V2Cu3Pd3 [C222] was studied in PBEsol (remark: not the ground state; doubtful: the cell and its end members may not have kept one structure), where its ΔE_mix vs. I4/mmm VPd3 and I4/mmm VCu3 equals -49.10 meV/atom.